VRuAu2 [P4/mmm, #123] / DFT-PBEsol / volume: 15 Å³ per atom
La11Rh4In9 [Cmmm] / DFT-r2SCAN / volume: 28 Å³ per atom
chalcopyrite CuTlTe2 / DFT-HSE06 / volume: 31 Å³ per atom
Ca3Zn2Ga [P4/mmm, #123] / MS-B86bl / volume: 25 Å³ per atom
TaSnS3Te [P3m1, #156] / r²SCAN+D3(BJ) / volume: 23 Å³ per atom
Cu2SnTe3 [Imm2], at 2 GPa / DFT-r2SCAN / volume: 28 Å³ per atom
Mn3NbZn8 [P3m1, #156], under 10 GPa / DFT-PBEsol / volume: 13 Å³ per atom
stannite Cu2HgSiTe4 [I-42m, #121] / DFT-PBEsol / volume: 27 Å³ per atom